Calculated properties

Compound  Space group  System  Method  Remark  Result
Ba3Bi2O7  I4/mmm  +1% biaxial strain in the (001) plane  DFT-PBEsol  -  near-Fermi-level density of states (DOS, window half-width ≈ 0.4 eV) 0.144 states/eV per atom; energy relative to the unstrained structure 1.935 meV atom⁻¹; avg. in-plane stress (+ = tension) 1.896 GPa
AgNO3  R3c  C on O's site  r²SCAN with HSE06 band edges  -  (+/0) donor level above the valence band 0.18 eV; (+/0) donor level below the conduction band 3.40 eV; (0/-) acceptor level above the valence band 2.35 eV; (0/-) acceptor level below the conduction band 1.23 eV
Ag6InGa8  No. 148  -  DFT (r2SCAN)  -  average volume per atom 18.3 A^3/atom
HgCd7Te8  No. 216  Hg 4f7/2 core level  hybrid DFT (HSE06)  -  binding energy relative to the valence band maximum 98.37 eV
Pnnm CuSe2(010) on P-31c Ti6O(10-10)  -  -  r²SCAN+rVV10  -  W_sep 4.65 J/m2; smallest cross-interface atomic separation 2.40 angstrom; work function difference (film minus the substrate) 2.00 eV
Mn2Ru3Ga  Cmmm  -  DFT (r2SCAN)  -  resistivity × MFP, worst axis 19.9 ×10⁻¹⁶ Ω m²
Na2ZnSnS4  Pc  -  DFT (r2SCAN)  -  shear modulus G 12 GPa; elastic modulus (E) 31 GPa
V12Co3Ni  Pmmm  -  DFT (r2SCAN)  -  interband imaginary permittivity ε″ at 3 eV 18; interband imaginary permittivity ε″ at 5 eV 10
FrK3Te2  Pmc21  -  r²SCAN+rVV10  -  Vzz(Fr) 13.4 ×10²¹ V/m²; francium electric field gradient (EFG) asymmetry parameter 0.06
HgSn2Bi2  No. 12  -  r²SCAN+rVV10  -  interband imaginary permittivity ε″ at 3 eV 9.5; interband imaginary permittivity ε″ at 5 eV 2.5
HfPN3  No. 15  electrons  r²SCAN+SOC  -  absolute Seebeck coefficient S(T = 900 K) at doping level N = 1e+18 cm⁻³ -714 μV/K; absolute Seebeck coefficient S(T = 900 K) at doping level N = 1e+19 cm⁻³ -515 μV/K; absolute Seebeck coefficient S(T = 900 K) at doping level N = 1e+20 cm⁻³ -317 μV/K; absolute Seebeck coefficient S(T = 900 K) at doping level N = 1e+21 cm⁻³ -122 μV/K
YVCo3  No. 156  -  DFT (r2SCAN)  -  average volume per atom 14.2 A^3/atom
MnNi2Cu  No. 123  -  DFT (r2SCAN)  -  bare plasma frequency ωpl 5.58 eV; square root of the mean-square Fermi velocity 5.48 ×10⁵ m/s; bulk resistivity × electron mean free path 10.2 ×10⁻¹⁶ Ω m²; lowest Drude plasma frequency 5.38 eV; plasma frequency along the direction where it is highest 5.68 eV; ρ × λ (best axis) 9.81 ×10⁻¹⁶ Ω m²
CaLaAsSe  No. 160  -  r²SCAN+rVV10 shifted to the HSE06 gap  -  n⊥c (λ = 589 nm) 3.47; RI at 589 nm (along c) 3.50
CsNa4Cu3F12  No. 204  -  DFT (r2SCAN)  -  elastic stiffness constant C11 79.0 GPa; elastic stiffness constant C12 28.6 GPa; elastic stiffness constant C44 15.8 GPa
Ca5Rh2Ag  I4/mcm  -  DFT (r2SCAN)  -  shear modulus G 17.0 GPa; elastic modulus (E) 44.1 GPa; Poisson ratio 0.30; theoretical density 4.03 g cm⁻³; inverse volume compressibility 35.2 GPa; universal anisotropy index A^U 0.45
Cd3ZnTe4  No. 215  Te-on-Zn antisite  r²SCAN+rVV10 with HSE06 band edges  -  (2+/+) double donor level above the valence band 0.15 eV; (2+/+) double donor level below the conduction band 1.56 eV; (+/0) donor level above the valence band 0.43 eV; (+/0) donor level below the conduction band 1.28 eV; (0/-) acceptor level above the valence band 1.29 eV; (0/-) acceptor level below the conduction band 0.42 eV
In2CS  I-42d  -  DFT-PBEsol  -  average volume per atom 20.4 A^3/atom
Bi3O2F5  Pnma  -  hybrid DFT (HSE06)  -  ε∞ 3.79; refractive index n 1.95; linear birefringence 0.066; electronic zero-frequency reflectivity R(0) 0.103; high-frequency polarizability α∞ 16.9 Å³ per formula unit
SrNi2O4  No. 11  -  hybrid DFT (HSE06)  -  calculated Eg (direct) 2.17 eV
C22H14  No. 4  P at the C position, Wyckoff position 2a (0.4, 0.46, 0.58)  r²SCAN+rVV10 with HSE06 band edges  -  zero-phonon energy for electron capture at a centre of charge +1 2.38 eV; relaxation energy E_rel (electron capture, initial charge +1) 0.54 eV; mean energy of the phonons coupled to electron capture by a center of charge +1 51 meV; classical nonradiative multiphonon (NMP) barrier for electron capture in charge state +1 1.58 eV; luminescence peak if a centre of charge +1 captures an electron radiatively 1.84 eV; FWHM at room temperature of the luminescence from electron capture by a centre of charge +1 0.45 eV
Ba3Ge2As4  No. 15  -  r²SCAN+rVV10  -  hole effective mass mh* at 14° from the (001) normal 0.54 mₑ; hole eff. mass (14° from a) 1.4 mₑ; hole effective mass along [010] 2.6 mₑ
CrBON  No. 26  -  DFT (r2SCAN)  -  E above hull 549 meV atom⁻¹; cohesive energy 5.48 eV/atom; theoretical density 4.62 g cm⁻³
CaTe2  I4/mcm  electrons  r²SCAN+SOC  The undoped crystal's own electrons and holes change the coefficient by 10 μV/K or more up to 10¹⁸ per cm³ at 300 K, up to 10¹⁹ at 600 K and up to 10²⁰ at 900 K, and the second set's often at heavier doping and lower temperature too. Those values hang on the gap, and on giving electrons and holes the same relaxation time. r2SCAN usually makes a gap too narrow. HSE06 gives these bands a gap of 0.58 eV  absolute Seebeck coefficient S(T = 600 K) at doping level N = 1e+18 cm⁻³ -86 μV/K; absolute Seebeck coefficient S(T = 600 K) at doping level N = 1e+19 cm⁻³ -302 μV/K; absolute Seebeck coefficient S(T = 600 K) at doping level N = 1e+20 cm⁻³ -348 μV/K; absolute Seebeck coefficient S(T = 600 K) at doping level N = 1e+21 cm⁻³ -170 μV/K
CeCd2MnO6  No. 14  -  r²SCAN+U  -  Néel temperature 7.0 K; mean-field ordering temperature 12 K; ΘCW -22 K; magnon bandwidth W 3.3 meV; largest spin-wave velocity 2.0 km s⁻¹; minimum magnon velocity v_min 0.45 km s⁻¹
Hg6SSe4Te  P3m1  -  Stillinger-Weber (force field)  -  frequency of the lowest Γ-point optical mode (negative values denote imaginary frequencies) 21.49 cm-1
tetragonal thorium oxyselenide (001) covered by cubic sodium chloride (100)  -  -  r²SCAN+rVV10  -  W_sep 0.468 J/m2; smallest cross-interface atomic separation 2.82 angstrom; interface dipole barrier -1.07 eV
Cs4K2BiP  P-6m2  -  r²SCAN+rVV10  -  electron band mass 0.20 mₑ
In2Al4P5Sb  No. 156  neutral Al vacancy (site 4 of 4), periodic cell with 36 atoms  r²SCAN+D4  doubtful: the moment doesn't fit the electron count, so bands are partly filled on this k-mesh  calculated maximum gap around the Fermi energy 0.854 eV; calculated energy gap between occupied and unoccupied states 0.000 eV
HfZrCu4  No. 216  -  MACE-MPA-0 (machine-learned potential)  -  frequency of the lowest Γ-point optical mode (negative values denote imaginary frequencies) 62.29 cm-1
Ba2Mg2As3  No. 12  -  r²SCAN+rVV10  -  E above hull 8 meV atom⁻¹; cohesive energy 3.66 eV/atom; theoretical density 4.58 g cm⁻³
Zn2SiO5  No. 44  T/K = 600  DFT (r2SCAN)  -  phonon frequency below which 50% of the heat is carried 48 cm-1; phonon frequency below which 90% of the heat is carried 99 cm-1